DFT results

We ran dielectric-dependent PBE0 on 4H-SiC covered by a-Al2Mg2O5 (remark: a learned potential made the glass) and found that its calculated band gap of the dielectric is 6.591 eV. We ran r2SCAN on orthorhombic Ag3AlMg2 in Cmmm, no. 65 and found that its G is 35.6 GPa, its E-modulus is 93.1 GPa, its Poisson's ratio σ is 0.31, its calculated density is 6.40 g/cm³, its incompressibility K is 81.3 GPa and its universal anisotropy index (5G_V/G_R + K_V/K_R − 6) is 3.1. We ran r²SCAN+rVV10 on the (10-10) surface of Ba4Ge3S9Cl2 in P63 (ending in S (out of BaS) over half a plane of Cl, Ba (out of BaS) and S) and found that its occupied surface-state level above the bulk VBM is 0.63 eV and its scalar surface stress ½ Tr f (positive if tensile) is 0.3 N/m. We ran PBEsol+D3(BJ) on wurtzite GaAs in P63mc and found that its calculated E_g is 0.40 eV. Experiment gives GaAs (phase not stated) a band gap of 1.43 eV (low-temperature grown). When rhombohedral AgNiSe2 in R-3m, no. 166 is calculated with r2SCAN, the largest local spin moment inside an integration sphere is 0.81 Bohr magnetons. When P63/mmc BN(0001) on R-3 ZnTiO3(0001), fit 3 is calculated with r²SCAN+rVV10 with HSE06 band edges, the VBM of BN relative to ZnTiO3 is 0.356 eV and the CBM of BN relative to ZnTiO3 is 1.11 eV. We ran r2SCAN on tetragonal BaRh4Sn6 in I-42m, no. 121 and found that its average imaginary part of the interband relative permittivity (800–2500 nm) is 15. When tetragonal HfSbSc in P4/nmm, no. 129 is calculated with r2SCAN, the cell volume per atom is 22.8 A^3/atom. When monoclinic Br8InMn2Tl in C2/m, no. 12 is calculated with r²SCAN+U+rVV10, the largest local spin moment inside an integration sphere is 4.37 Bohr magnetons. When Pb2Sn4Zn2SeS7 in P1 is calculated with PBEsol, the cell volume per atom is 24.1 A^3/atom. When orthorhombic Se4Sn2Zr in Pbam, no. 55 is calculated with r2SCAN, the r2SCAN-calculated gap in the absence of spin-orbit effects is 0.72 eV. When LaOCl on arsenene is calculated with r²SCAN+rVV10 with HSE06 band edges (remark: this method failed a lab check: barrier for holes), the VBM of arsenene relative to LaOCl is 2.40 eV. When tetragonal Cu2GaInSe4 in I-42m, no. 121 is calculated with r2SCAN, the EFG V_zz (Cu) is -0.95 ×10²¹ V/m², the η_Q(Cu) is 0.00, the magnitude of e²qQ/h at the Cu site is 5.05 MHz, the max. NQR freq. (Cu) is 2.53 MHz, the EFG V_zz (In) is 2.50 ×10²¹ V/m² and the η_Q(In) is 0.00. When BaSr3P2Br2 in Cm is calculated with r²SCAN+rVV10, the average QTAIM charge of Ba is 1.35 e, the average QTAIM charge of Sr is 1.46 e, the average QTAIM charge of P is -2.00 e and the average QTAIM charge of Br is -0.87 e. When cubic CoCuPt6 in Fm-3m, no. 225 is calculated with r²SCAN + SOC, the local orbital moment on Co for spin quantisation along the a axis is 0.063 Bohr magnetons, the local orbital moment on Pt for spin quantisation along the a axis is 0.040 Bohr magnetons and the local orbital moment on Cu for spin quantisation along the a axis is 0.012 Bohr magnetons. We ran r²SCAN+D3(BJ)-ATM on orthorhombic C4Si3Ti in Pmm2, no. 25 (-0.5% (001) biaxial strain) (remark: without LO-TO splitting) and found that its highest-frequency Γ mode without LO–TO splitting is 854 cm^-1. When monoclinic Mo2Nb5Ta5 in C2/m, no. 12 is calculated with r²SCAN, with independent particles, the thin-film extinction coefficient (k) at λ = 193 nm is 3.07, the refractive index n of the film at 193 nm is 1.06 and the thickness giving an optical density (OD) of 3 at a wavelength of 193 nm is 36 nm. We ran PBEsol on orthorhombic Ag2Cu2InNi4Sn3 in Imm2, no. 44 and found that its mean density of states in a window of roughly ±0.4 eV centred on E_F is 0.495 states/eV per atom and its excess enthalpy over a mechanical mixture of Amm2 Ni2CuAgIn2 and Amm2 Ni2CuAgSn2 is -10.37 meV/atom. When cubic CrN (100) on cubic TlBr (110) is calculated with r²SCAN+rVV10 with HSE06 band edges, the VBM of CrN relative to TlBr is 0.99 eV and the CBM of CrN relative to TlBr is 0.76 eV. When a (100)-oriented type-II clathrate Ge surface (top layer 2 Ge, then 4 Ge) is calculated with r2SCAN, the scalar surface stress ½ Tr f (positive if tensile) is -0.6 N/m. We ran r²SCAN+rVV10 on orthorhombic C8H4F3NO3 in Pnma, no. 62 and found that its average Bader volume of C is 8.9 Å^3, its average Bader volume of H is 5.4 Å^3, its average Bader volume of O is 17.2 Å^3, its average Bader volume of N is 7.2 Å^3 and its average Bader volume of F is 14.5 Å^3. When cubic KPd4Sr in F-43m, no. 216 is calculated with r2SCAN, the color coordinate L* is 78, the a* (CIELAB colour) is -1, the CIELAB b* (+ yellow, − blue) is 0.00 and the metric chroma C*_ab is 1. We ran HSE06 on an yttrium-on-barium substitution in tetragonal BaO3Ti (on 1 of 8 sublattice sites) and found that its calculated largest energy gap near the Fermi level is 3.444 eV and its calculated energy separation between the highest filled and lowest empty states is 0.000 eV. As measured, BaO3Ti (P4mm) has a band gap of 3.1 eV (undoped, approximate). We ran r2SCAN on Gd2CoSn4 in Amm2 and found that its G is 37 GPa and its E-modulus is 95 GPa. When monoclinic Au2CaIn2 in P2_1/m, no. 11 is calculated with r2SCAN, the color coordinate L* is 85, the a* (CIELAB colour) is -1, the CIELAB b* (+ yellow, − blue) is 0.00 and the metric chroma C*_ab is 1. When hexagonal In2P2Sr in P6_3/mmc, no. 194 is calculated with HSE06 + SOC, the 600 K thermoelectric power (TEP) without doping is -137 μV K⁻¹ and the 900 K thermoelectric power (TEP) without doping is -32 μV K⁻¹. When Cr2CN in Pmm2 is calculated with r2SCAN, the first-neighbor distance r(Cr–N) is 2.01 Å and the first-neighbor distance r(Cr–C) is 2.02 Å. When monoclinic Cl2I4K2Pu in C2/m, no. 12 is calculated with r²SCAN+rVV10, the E_f is -1.66 eV per atom. We ran r²SCAN+U+rVV10 on monoclinic Cl8Co2Rh in C2/m, no. 12 and found that its average Bader volume of Co is 10.4 Å^3, its average Bader volume of Rh is 12.6 Å^3 and its average Bader volume of Cl is 25.6 Å^3. When monoclinic Cs3F6RbTl2 in C2/m, no. 12 is calculated with r2SCAN, the average Bader volume of Cs is 34.3 Å^3, the average Bader volume of Rb is 26.4 Å^3, the average Bader volume of Tl is 30.4 Å^3 and the average Bader volume of F is 17.0 Å^3. We ran r²SCAN+rVV10 on a (010)-oriented orthorhombic GePtSe surface in Pca2_1, no. 29 and found that its surface energy per unit area is 0.90 J/m². When monoclinic HI in C2/c, no. 15 is calculated with r²SCAN+rVV10, the one-dimensional rms displacement of H atoms at 0 K is 0.198 Å and the one-dimensional rms displacement of I atoms at 0 K is 0.059 Å.